First-principles data

[PBEsol with spin–orbit coupling] MgAgAu2 (I4/mmm): temperature coefficient of resistivity at 300 K = 0.35 % per K, resistivity ρ at T = 77 K = 0.97 μΩ-cm, resistivity of a 8 nm nanowire along the most favorable of the three axes at 300 K = 15 μΩ-cm, current-weighted average electron MFP ⟨ℓ⟩ at 300 K = 20 nm, Drude lifetime τD at T = 300 K = 16 fs, κe (Wiedemann–Franz, 300 K) = 160 W/m-K